formula  symmetry  method  result
NaInAl2S4  P4/mcc  r²SCAN+rVV10  conventional cell volume (Z = 2) 335.8 Å³
GaCuO2  Cmcm  SevenNet-l3i5 (machine-learned potential)  volume of the conventional unit cell 181.6 Å³; number of formula units Z 4